Within r²SCAN, MgPtAu (space group No. 63) is found to have an average volume of magnesium atoms by Bader partitioning of 5.4 Å³, an average volume of platinum atoms by Bader partitioning of 20.2 Å³ and an average volume of gold atoms by Bader partitioning of 23.7 Å³.
a (11-20)-oriented Ti₂NbAl₃ surface (space group No. 164) (6.8 Å film) was studied in SevenNet-l3i5 (machine-learned potential), where its E_surf equals 1.22 J m⁻².
Within r²SCAN, a (110)-oriented V₆GaSi surface (space group No. 200) (terminated by half a layer of V, with 2 V and GaSi beneath) is found to have an E_surf of 2.55 J m⁻².
Within r²SCAN, Sr₃Au₄Al₄ (space group No. 217) is found to have a formation energy per atom of -0.69 eV atom⁻¹.
Cu₂Ni₃Sn₂ (space group No. 12) (+0.75% biaxial strain in the (001) plane) was studied in r²SCAN, where its DOS within ~0.2 eV of E_F equals 0.562 states/eV per atom, its energy relative to the unstrained structure equals 0.847 meV/atom and its average in-plane stress (tensile positive) equals 1.143 GPa.
Within HSE06, neutral lithium in an interstitial position in MgHfTi₂O₇ (space group No. 5) (33-atom cell) is found to have a calculated largest E_g near the Fermi energy of 3.798 eV, a calculated energy gap between occupied and unoccupied states of 1.354 eV, a cell spin magnetic moment of 1 Bohr magnetons and a largest on-site spin moment of 0.377 Bohr magnetons.
Within r2SCAN+D3(BJ), InGa₄AlN₆ (space group No. 25) is found to have a directionally averaged hole effective mass (harmonic mean) of 0.476 m0.
A lead substitutional on bismuth in Bi₂MgSe₄ (space group No. 166) was studied in HSE06, where its (0/-1) charge transition level above the VBM equals 0.00 eV and its (0/-1) charge transition level below the CBM equals 1.20 eV.
Within r²SCAN, Sc₂MnGeC (space group No. 123) is found to have a total magnetic moment per atom of 0.00 μ_B/atom.
Tm2SnTe (space group I41/amd) was studied in r2SCAN+rVV10 (remark: 4f moments left out), where its total magnetic moment per atom equals 0.00 μ_B/atom.
TlNpS₂F (space group No. 11) was studied in r2SCAN+rVV10 shifted to the HSE06 gap, where its n_a(589 nm) equals 2.27, its index of refraction at 589 nm for light polarized perpendicular to the ab-plane equals 2.74 and its n_b(589 nm) equals 2.85.
LiCuP₃O₉ (space group No. 19) was studied in r²SCAN, where its calculated band gap equals 1.57 eV.